Calculated properties

formula & symmetry & method & result \\
\hline
LaRhNi & Imma, No. 74 & GGA-PBEsol & unit cell volume 202.7 Å³; number of atoms in the cell 12 \\
Ti$_{4}$Ni$_{2}$P$_{3}$ & Amm2, No. 38 & r²SCAN & unit-cell volume 235.4 Å³; number of atoms in the cell 18 \\
Hf$_{2}$ZrTi$_{3}$N$_{6}$ & C2/m, No. 12 & HSEsol+SOC & cell volume 247.6 Å³; number of formula units Z 2 \\
Zr$_{3}$TiTe$_{4}$ & Pmn2$_{1}$, No. 31 & r²SCAN & unit-cell volume (16 atoms) 388.0 Å³; volume per atom 24.25 Å³ \\
NaMnVF$_{6}$ & P312, No. 149 & r²SCAN & cell volume V 118.0 Å³; number of formula units Z 1 \\
AlB2-type CaSi$_{2}$ & - & BLYP & unit-cell volume 65.55 Å³; number of formula units Z 1 \\
Mn4CoPd & P4/mmm & MACE-MPA-0 (machine-learned potential) & volume of the unit cell (6 atoms) 77.98 Å³; volume per atom 13.00 Å³ \\
Ag2In2SiSe6 & Cc & r²SCAN+rVV10 & unit cell volume 1131 Å³; number of formula units Z 4 \\